Computed values

NiSnSb (F-43m) by PET-OMat-S (machine-learned potential) => volume of the unit cell (12 atoms) 255.5 Å³, volume per atom 21.29 Å³
PdSe (P42/mmc) by r²SCAN+rVV10 => volume of the unit cell (4 atoms) 86.08 Å³, volume per atom 21.52 Å³
R8 silicon (R-3) by SCC-DFTB (tight binding) => volume of the unit cell (hexagonal axes, 24 atoms) 435.8 Å³, volume per atom 18.16 Å³
SrCuScS3 (Cmcm) by vdW-DF3-opt2 => volume of the unit cell 470.4 Å³, number of atoms in the cell 24
C15 LaNi2 (Fd-3m) by MACE-MPA-0 (machine-learned potential) => volume of the unit cell 397.5 Å³, number of atoms in the cell 24
LuFeSi (Pnma) by GGA-PBEsol => volume of the unit cell (12 atoms) 183.0 Å³
Na3Li3Fe3(PO4)4 (I213) by r²SCAN+U => volume of the unit cell (116 atoms) 1443 Å³
MoCo (Pnma) by MACE-MPA-0 (machine-learned potential) => volume of the unit cell (8 atoms) 103.5 Å³, volume per atom 12.94 Å³
CdHgS2 (Cm) by GGA-PBEsol => volume of the unit cell 400.4 Å³, number of atoms in the cell 16, volume per atom 25.03 Å³
RuPt3Ni2 (P3m1) by GGA-PBEsol => volume of the unit cell (Z = 1) 80.89 Å³
WSeTe (Cmc21) by rev-vdW-DF2 => volume of the unit cell (Z = 4) 274.4 Å³
AlTeS (P21/c) by revTPSS => volume of the unit cell (12 atoms) 273.0 Å³
In3Se4 (R-3m) by GGA-PBEsol => volume of the unit cell (hexagonal axes, Z = 3) 523.1 Å³
elpasolite Rb2KGaF6 (Fm-3m) by r²SCAN+rVV10 => volume of the unit cell 664.8 Å³, number of atoms in the cell 40
VRh5Zn2 (I4/mmm) by r²SCAN => volume of the unit cell 214.6 Å³, number of atoms in the cell 16
SrCoIn (Pnma) by DFT-LDA => volume of the unit cell 254.5 Å³, number of formula units Z 4
orthorhombic tridymite (silica) (C2221) by MACE-MPA-0 (machine-learned potential) => volume of the unit cell 379.1 Å³, number of atoms in the cell 24
Cs2S2O3·H2O (C2/m) by r²SCAN+rVV10 => volume of the unit cell (40 atoms) 706.0 Å³, volume per atom 17.65 Å³
AgHg2AlS4 (I-42m) by r²SCAN => volume of the unit cell (16 atoms) 376.6 Å³
Hf3TiRu2Pt2Sb4 (C2) by r²SCAN => volume of the unit cell 493.4 Å³, number of atoms in the cell 24
GeBiTe3 (R-3) by rVV10 => volume of the unit cell (hexagonal axes) 1043 Å³, number of formula units Z 6
Ta2WCN2 (P3m1) by SevenNet-0 (machine-learned potential) => volume of the unit cell (6 atoms) 65.83 Å³
Cd3Mg2S4Te (R3m) by r²SCAN => volume of the unit cell (hexagonal axes) 786.7 Å³, number of formula units Z 3, volume per atom 26.22 Å³
Pb2CuAuO4 (P4/mmm) by r²SCAN => volume of the unit cell 122.9 Å³, number of atoms in the cell 8